Computed values

HSE06 + SOC gives hole transport in TlClO₃ (R3m) a highest power factor over relaxation time (300 K) of 28 ×10¹⁰ W/(m K² s), a highest power factor over relaxation time (600 K) of 50 ×10¹⁰ W/(m K² s) and a highest power factor over relaxation time (900 K) of 53 ×10¹⁰ W/(m K² s).
r²SCAN + SOC gives hole transport in C₁₄H₈Ag₂N₈ (P1̄) a highest power factor over relaxation time (300 K) of 12 ×10¹⁰ W/(m K² s), a highest power factor over relaxation time (600 K) of 17 ×10¹⁰ W/(m K² s) and a highest power factor over relaxation time (900 K) of 18 ×10¹⁰ W/(m K² s).
HSE06 + SOC gives hole transport in CaSiF₆ (Fm3̄m) (remark: The holes are so heavy that they may hop rather than move in bands, which the calculation assumes) a highest power factor over relaxation time (300 K) of 27 ×10¹⁰ W/(m K² s), a highest power factor over relaxation time (600 K) of 30 ×10¹⁰ W/(m K² s) and a highest power factor over relaxation time (900 K) of 28 ×10¹⁰ W/(m K² s).
r²SCAN + SOC gives n-type carriers in Nb₂Ba₄O₉ (P3̄m1) a highest power factor over relaxation time (300 K) of 32 ×10¹⁰ W/(m K² s), a highest power factor over relaxation time (600 K) of 60 ×10¹⁰ W/(m K² s) and a highest power factor over relaxation time (900 K) of 76 ×10¹⁰ W/(m K² s).
r²SCAN + SOC gives holes in Rh3Bi2S2 (C2/m) (remark: The undoped crystal's own electrons and holes change the coefficient by 10 μV/K or more up to 10²¹ per cm³ at 300 K, up to 10²¹ at 600 K and up to 10²¹ at 900 K, and the second set's often at heavier doping and lower temperature too. Those values, of which some even have their sign reversed, hang on the overlap, and on giving electrons and holes the same relaxation time. r2SCAN can close a real gap) a highest power factor over relaxation time (300 K) of 0.22 ×10¹⁰ W/(m K² s), a highest power factor over relaxation time (600 K) of 0.15 ×10¹⁰ W/(m K² s) and a highest power factor over relaxation time (900 K) of 0.0066 ×10¹⁰ W/(m K² s).
HSE06 + SOC predicts that holes in Ag2CdSiTe2Se2 (Fmm2) has a highest power factor over relaxation time (300 K) of 15 ×10¹⁰ W/(m K² s), a highest power factor over relaxation time (600 K) of 36 ×10¹⁰ W/(m K² s) and a highest power factor over relaxation time (900 K) of 50 ×10¹⁰ W/(m K² s).
r²SCAN + SOC predicts that hole transport in NbTbBa₂O₆ (I4/m) has a highest power factor over relaxation time (300 K) of 35 ×10¹⁰ W/(m K² s), a highest power factor over relaxation time (600 K) of 55 ×10¹⁰ W/(m K² s) and a highest power factor over relaxation time (900 K) of 65 ×10¹⁰ W/(m K² s).
HSE06 + SOC predicts that hole transport in β-PbTeO₃ has a highest power factor over relaxation time (300 K) of 16 ×10¹⁰ W/(m K² s), a highest power factor over relaxation time (600 K) of 26 ×10¹⁰ W/(m K² s) and a highest power factor over relaxation time (900 K) of 29 ×10¹⁰ W/(m K² s).